Simulation summary

Compound  Space group  Theory  Result
orthorhombic Pt2SrGe  Pnma  r2SCAN  ħω_p (intraband, unscreened) 3.61 eV; smallest principal Drude plasma energy ħω_p 2.99 eV; lowest plasmon energy ħω_pl 13.14 eV; fraction of incident sunlight absorbed by an opaque specimen 49 %; visible light transmittance of a 10 nm film 26 %; energy width ΔE of the hyperbolic window 0.00 eV
orthorhombic GaZn2Y  Amm2  r2SCAN  ħω_p (intraband, unscreened) 3.80 eV; smallest principal Drude plasma energy ħω_p 3.24 eV; lowest plasmon energy ħω_pl 13.94 eV; fraction of incident sunlight absorbed by an opaque specimen 41 %; visible light transmittance of a 10 nm film 17 %; energy width ΔE of the hyperbolic window 0.00 eV
hexagonal PbZnCa  P6_3/mmc  r2SCAN  ħω_p (intraband, unscreened) 1.71 eV; smallest principal Drude plasma energy ħω_p 0.80 eV; lowest plasmon energy ħω_pl 12.01 eV; fraction of incident sunlight absorbed by an opaque specimen 41 %; visible light transmittance of a 10 nm film 17 %; energy width ΔE of the hyperbolic window 0.00 eV
FePd4Cu  Cmmm  r2SCAN  ħω_p (intraband, unscreened) 5.65 eV; smallest principal Drude plasma energy ħω_p 5.16 eV; plasmonic figure of merit −ε′/ε″ at 633 nm 0.59; fraction of incident sunlight absorbed by an opaque specimen 31 %; visible light transmittance of a 10 nm film 20 %; energy width ΔE of the hyperbolic window 0.00 eV
Ba3AgAs4  Immm  r²SCAN+rVV10  ħω_p (intraband, unscreened) 1.76 eV; smallest principal Drude plasma energy ħω_p 0.60 eV; lowest plasmon energy ħω_pl 10.12 eV; fraction of incident sunlight absorbed by an opaque specimen 67 %; visible light transmittance of a 10 nm film 54 %; energy width ΔE of the hyperbolic window 0.25 eV
tetragonal RhCo4Sc5  P4/mmm  r2SCAN  ħω_p (intraband, unscreened) 2.94 eV; smallest principal Drude plasma energy ħω_p 2.38 eV; lowest plasmon energy ħω_pl 13.27 eV; fraction of incident sunlight absorbed by an opaque specimen 47 %; visible light transmittance of a 10 nm film 28 %; energy width ΔE of the hyperbolic window 0.00 eV
Ca3NiAl3Ge2  P-62m  r2SCAN  ħω_p (intraband, unscreened) 3.27 eV; smallest principal Drude plasma energy ħω_p 2.80 eV; lowest plasmon energy ħω_pl 14.07 eV; fraction of incident sunlight absorbed by an opaque specimen 48 %; visible light transmittance of a 10 nm film 20 %; energy width ΔE of the hyperbolic window 0.00 eV
Sc6RhZn5  Cmmm  r2SCAN  ħω_p (intraband, unscreened) 3.48 eV; smallest principal Drude plasma energy ħω_p 3.16 eV; lowest plasmon energy ħω_pl 13.47 eV; plasmonic figure of merit −ε′/ε″ at 633 nm 0.02; fraction of incident sunlight absorbed by an opaque specimen 46 %; visible light transmittance of a 10 nm film 33 %
hexagonal Hf3GeC2  P6_3/mmc  r2SCAN  ħω_p (intraband, unscreened) 4.88 eV; smallest principal Drude plasma energy ħω_p 4.29 eV; lowest plasmon energy ħω_pl 20.17 eV; fraction of incident sunlight absorbed by an opaque specimen 46 %; visible light transmittance of a 10 nm film 24 %; energy width ΔE of the hyperbolic window 0.00 eV
MnNiIr2  I4/mmm  r2SCAN  ħω_p (intraband, unscreened) 5.08 eV; smallest principal Drude plasma energy ħω_p 3.81 eV; plasmonic figure of merit −ε′/ε″ at 633 nm 0.48; fraction of incident sunlight absorbed by an opaque specimen 28 %; visible light transmittance of a 10 nm film 15 %; energy width ΔE of the hyperbolic window 0.00 eV
tetragonal SnRhZr10Sb4  I422  r2SCAN  ħω_p (intraband, unscreened) 2.25 eV; smallest principal Drude plasma energy ħω_p 1.58 eV; lowest plasmon energy ħω_pl 16.88 eV; plasmonic figure of merit −ε′/ε″ at 633 nm 0.14; fraction of incident sunlight absorbed by an opaque specimen 44 %; visible light transmittance of a 10 nm film 34 %
rhombohedral BiMg5  R32  r2SCAN  ħω_p (intraband, unscreened) 5.91 eV; smallest principal Drude plasma energy ħω_p 5.70 eV; lowest plasmon energy ħω_pl 11.48 eV; plasmonic figure of merit −ε′/ε″ at 633 nm 1.5; fraction of incident sunlight absorbed by an opaque specimen 19 %; visible light transmittance of a 10 nm film 17 %
tetragonal Al3Au4Ca2Ge  P-4m2  r2SCAN  ħω_p (intraband, unscreened) 5.14 eV; smallest principal Drude plasma energy ħω_p 2.42 eV; lowest plasmon energy ħω_pl 11.61 eV; plasmonic figure of merit −ε′/ε″ at 633 nm 1.2; fraction of incident sunlight absorbed by an opaque specimen 28 %; visible light transmittance of a 10 nm film 31 %
LaYPd4Sn2  R-3m  r2SCAN  ħω_p (intraband, unscreened) 5.13 eV; smallest principal Drude plasma energy ħω_p 4.17 eV; lowest plasmon energy ħω_pl 12.18 eV; plasmonic figure of merit −ε′/ε″ at 633 nm 0.14; fraction of incident sunlight absorbed by an opaque specimen 44 %; visible light transmittance of a 10 nm film 45 %
Pd3PtIn2  Cmmm  r2SCAN  ħω_p (intraband, unscreened) 4.88 eV; smallest principal Drude plasma energy ħω_p 4.13 eV; plasmonic figure of merit −ε′/ε″ at 633 nm 0.32; fraction of incident sunlight absorbed by an opaque specimen 38 %; visible light transmittance of a 10 nm film 26 %; energy width ΔE of the hyperbolic window 0.00 eV
orthorhombic Zn6Ag6Mg  Immm  r2SCAN  ħω_p (intraband, unscreened) 6.18 eV; smallest principal Drude plasma energy ħω_p 5.79 eV; lowest plasmon energy ħω_pl 8.65 eV; plasmonic figure of merit −ε′/ε″ at 633 nm 1.1; fraction of incident sunlight absorbed by an opaque specimen 23 %; visible light transmittance of a 10 nm film 19 %